r²SCAN + SOC predicts that holes in MgCd$_2$ZnO$_4$ (Imma) (remark: The undoped crystal's own electrons and holes change the coefficient by 10 μV/K or more up to 10¹⁸ per cm³ at 900 K, and the second set's often at heavier doping and lower temperature too. Those values hang on the gap, and on giving electrons and holes the same relaxation time. r2SCAN usually makes a gap too narrow. HSE06 gives these bands a gap of 1.92 eV) has a Seebeck coefficient α for a doping density of 1e+18/cm³ at 900 K of 570 μV K⁻¹, a Seebeck coefficient α for a doping density of 1e+19/cm³ at 900 K of 629 μV K⁻¹, a Seebeck coefficient α for a doping density of 1e+20/cm³ at 900 K of 434 μV K⁻¹ and a Seebeck coefficient α for a doping density of 1e+21/cm³ at 900 K of 238 μV K⁻¹. HSE06 + SOC predicts that electrons in Zr$_2$TiSnO$_8$ (P2) has a Seebeck coefficient α for a doping density of 1e+18/cm³ at 900 K of -782 μV K⁻¹, a Seebeck coefficient α for a doping density of 1e+19/cm³ at 900 K of -584 μV K⁻¹, a Seebeck coefficient α for a doping density of 1e+20/cm³ at 900 K of -386 μV K⁻¹ and a Seebeck coefficient α for a doping density of 1e+21/cm³ at 900 K of -187 μV K⁻¹. r²SCAN + SOC gives electrons in Sr$_3$(BO$_3$)$_2$ (R$\bar{3}$c) a Seebeck coefficient α for a doping density of 1e+18/cm³ at 900 K of -545 μV K⁻¹, a Seebeck coefficient α for a doping density of 1e+19/cm³ at 900 K of -348 μV K⁻¹ and a Seebeck coefficient α for a doping density of 1e+20/cm³ at 900 K of -165 μV K⁻¹. HSE06 + SOC predicts that electrons in Cu$_2$Ga$_2$SeS$_3$ (C2) has a Seebeck coefficient α for a doping density of 1e+18/cm³ at 900 K of -422 μV K⁻¹, a Seebeck coefficient α for a doping density of 1e+19/cm³ at 900 K of -231 μV K⁻¹ and a Seebeck coefficient α for a doping density of 1e+20/cm³ at 900 K of -87 μV K⁻¹.